Within PBE+U, ordered Hf0.5Ti0.5O2 (space group Pmc2_1) is found to have a unit cell volume (12 atoms) of 228.9 Å³.

Within r²SCAN+rVV10, Se2 Sr3 Te1 (space group P-3m1) is found to have a unit cell volume (Z = 1) of 195.0 Å³ and a volume per atom of 32.50 Å³.

Within LDA, platinum is found to have a unit cell volume (4 atoms) of 58.89 Å³.

W2CoNi (space group Pmmm) was studied in r2SCAN, where its unit cell volume equals 51.83 Å³ and its number of atoms in the cell equals 4.

Ga2 Y1 Zn2 (space group I4/mmm) was studied in WC, where its unit cell volume equals 177.2 Å³ and its number of atoms in the cell equals 10.

Co1 P1 Pd1 (space group P4/nmm) was studied in r²SCAN+rVV10, where its unit cell volume (Z = 2) equals 73.75 Å³.

Within PBE, NiCdCuAl (space group F-43m) is found to have a unit cell volume (Z = 4) of 231.0 Å³.

Ag1 Ge1 N1 O1 (space group Pmmn) was studied in r2SCAN, where its unit cell volume (Z = 2) equals 93.58 Å³.

Hf3GeSi2N8 (space group Pm) was studied in PBEsol, where its unit cell volume (14 atoms) equals 191.7 Å³.

Within r²SCAN+U+rVV10, Br6 Tl1 W1 (space group C2/c) is found to have a unit cell volume (Z = 4) of 1011 Å³.

Ni1 Zn2 (space group Immm) was studied in r2SCAN, where its unit cell volume (Z = 2) equals 73.50 Å³.

Within PBEsol, Co2CuAl2 (space group Cm) is found to have a unit cell volume of 119.4 Å³ and a number of formula units Z of 2.